Calculated properties

Crystal, Space group, Case, Method, Remark, Result
Ga₄SnSb₂Se, No. 121, nitrogen substitutional on selenium, r²SCAN+rVV10 with HSE06 band edges, -, acceptor ionization energy (0/−1) 0.02 eV; (0/−1) CTL below the CBM 0.65 eV
VMn₄Co₁₀Si₅, No. 166, -, r²SCAN+SOC, -, spin magnetisation 1.22 T
La₃Pd₂Ge₂, No. 71, (001) face, r2SCAN, -, surface formation energy 0.60 J/m2
Sc₄Se₃S, No. 166, -, r2SCAN, -, "minimum plasma frequency over polarization directions 2.73 eV; ωp,mid/ωp,max (principal values) 1; solar-weighted absorptance of a planar surface 40 %; luminous transmittance in daylight (10 nm film) 70 %; quasi-static Q_LSPR (−ε1/ε2) at 633 nm 1.04; R at 633 nm 60 %"
Pt₂CrS₆, No. 12, -, r²SCAN+SOC, -, magnetic anisotropy energy density 0.56 MJ/m³; MCA energy 0.60 meV per magnetic atom; spin magnetisation 0.17 T
K₂CaZrSe₄, No. 10, -, r²SCAN+rVV10, -, dNN(Zr–Se) 2.69 Å; dNN(Ca–Se) 2.91 Å; dNN(K–Se) 3.17 Å
K₅CoO₂Te, No. 123, -, r²SCAN+rVV10, -, volume per atom 28.2 A^3/atom
InGaAs (In content 25%)–InAlAs (In content 6.25%) heterointerface grown on InP(001), -, -, HSE06+SOC, -, conduction band offset of the second layer with respect to the first layer 0.594 eV; valence band offset of the first layer with respect to the second layer 0.457 eV; computed band gap Eg of the first layer 0.609 eV; computed band gap Eg of the second layer 1.660 eV
MnFe2Ge2, Pmma, -, r2SCAN, -, "volume dependence of the magnetic moment, ∂ln m/∂ln V 0.90; bulk modulus (K) 111 GPa"
Cu3Au7, C2/m, -, r2SCAN, -, DOS at the Fermi level (SOC included) 0.28 per eV per atom
BaAgBi₃, No. 31, -, r²SCAN+rVV10, -, Bi 6p PDOS per atom integrated over occupied states 3.6; occupied Bi 6p band center relative to the Fermi level -2.43 eV
La₃Pd₂Ge₄, No. 12, -, r2SCAN, -, real part ε1 of the complex permittivity for 633 nm light 4.0; imaginary permittivity ε″ at 633 nm 14
KYTe₂, No. 166, p-type transport, r²SCAN+SOC, -, (PF/τ)_max (300 K) 3.7 ×10¹⁰ W/(m K² s); (PF/τ)_max (600 K) 9.7 ×10¹⁰ W/(m K² s); (PF/τ)_max (900 K) 17 ×10¹⁰ W/(m K² s)
Ca₂FeO₄, No. 139, -, r²SCAN+U, -, dNN(Fe–O) 1.88 Å; dNN(Ca–O) 2.26 Å
PtIn₆Ge₂O₉, No. 225, indium on the platinum site, HSE06, -, (+3/+2) CTL above the VBM 1.28 eV; (+3/+2) CTL below the CBM 1.27 eV; (+2/+1) CTL above the VBM 1.36 eV; (+2/+1) CTL below the CBM 1.18 eV; (+1/0) CTL above the VBM 1.86 eV; donor ionization energy (+1/0) 0.68 eV
Cu₈ZnAl₄, No. 25, -, r2SCAN, -, volume per atom 13.0 A^3/atom
(NH₄)₂NaInF₆, No. 225, conduction electrons, HSE06+SOC, -, "S (900 K, doping 1e+18 cm⁻³) -560 μV K⁻¹; S (900 K, doping 1e+19 cm⁻³) -363 μV K⁻¹; S (900 K, doping 1e+20 cm⁻³) -177 μV K⁻¹"
NiZrS2, P3m1, -, r²SCAN+rVV10, -, K0 128 GPa
Mg3Ni2IrIn3, P-62m, -, r2SCAN, -, imaginary part of the interband dielectric function at 0.5 eV 68; imaginary part of the interband dielectric function at 0.75 eV 60; imaginary part of the interband dielectric function at 1 eV 34; imaginary part of the interband dielectric function at 1.25 eV 25; imaginary part of the interband dielectric function at 1.5 eV 23; imaginary part of the interband dielectric function at 2 eV 14
SrAuSn₃, No. 65, -, r2SCAN, -, imaginary part of the interband dielectric function at 3 eV 12; imaginary part of the interband dielectric function at 5 eV 4.6
"LaOF(100) [P4/nmm]/CuGaSe₂(101) [I4̄2d] interface, lattice match 2", -, -, r²SCAN+rVV10 with HSE06 band edges, -, valence band offset of the film with respect to the substrate -2.02 eV; conduction band offset of the film with respect to the substrate 3.01 eV
BiCrSbO₆, No. 102, -, r²SCAN+U, -, shear modulus μ 84.3 GPa; tensile modulus 219 GPa; Poisson's coefficient ν 0.30; ρ_calc 7.23 g/cm^3; bulk modulus (K) 180 GPa; Ranganathan–Ostoja-Starzewski anisotropy index 1.6
PbPdO₂, No. 74, conduction electrons, r²SCAN+SOC, "The undoped crystal's own electrons and holes change the coefficient by 10 μV/K or more up to 10²⁰ per cm³ at 300 K, up to 10²⁰ at 600 K and up to 10²⁰ at 900 K, and the second set's often at heavier doping and lower temperature too. Those values, of which some even have their sign reversed, hang on the overlap, and on giving electrons and holes the same relaxation time. r2SCAN can close a real gap. HSE06 gives these bands a gap of 0.94 eV", (PF/τ)_max (300 K) 9.5 ×10¹⁰ W/(m K² s); (PF/τ)_max (600 K) 29 ×10¹⁰ W/(m K² s); (PF/τ)_max (900 K) 47 ×10¹⁰ W/(m K² s)
Cu3AsSe2S2, Fmm2, "(100) surface, ending in Cu2S2 over CuAsSe2 and, on the other side, ending in CuAsSe2 over Cu2S2", r2SCAN, -, average surface energy of the two slab faces 0.30 J/m2; average isotropic surface stress (positive = tensile) 0.6 N/m
NaLi₂CoH₆, No. 164, -, r2SCAN, -, formation energy relative to the convex hull 34 meV per atom; atomization energy per atom 2.63 eV per atom; ρ_calc 1.63 g/cm^3
Ca₂SeH₂, No. 139, -, PET-OMAD-S (machine-learned potential), -, frequency of the lowest Γ-point optical mode (negative values denote imaginary frequencies) 98.28 cm-1
Hg4Zn3Se2Te5, R3m, +2.4% biaxial strain in the (11-20) plane, Stillinger-Weber (force field), -, energy relative to the unstrained structure 7.685 meV per atom; average of the two in-plane principal stresses (tension taken as positive) 1.693 GPa
Ge₄SiSe₆, No. 9, -, HSE06, -, computed VBM–CBM gap 1.69 eV
Sr₂Nb₅O₉, No. 123, "neutral niobium vacancy, 2h site at (0.5, 0.5, 0.34), Nb-rich conditions", r2SCAN, -, energy of formation 2.02 eV
HfV₃P₂, No. 107, -, PBEsol+DMFT, -, largest long-lived d-shell local moment in the paramagnetic state 0.540 μB; largest equal-time local magnetic moment of any d shell 1.967 μB; quasiparticle mass renormalisation 1.315
Nb2Ir2InSb, I-42d, -, r2SCAN, signs depend on the cell's orientation, piezoelectric stress constant (e14) 0.97 C m⁻²; piezoelectric stress constant (e36) 1.01 C m⁻²
In₃SbO₇, No. 63, -, r2SCAN, -, shear modulus μ 74.8 GPa; tensile modulus 197 GPa; Poisson's coefficient ν 0.32; ρ_calc 7.17 g/cm^3; bulk modulus (K) 180 GPa; Ranganathan–Ostoja-Starzewski anisotropy index 0.67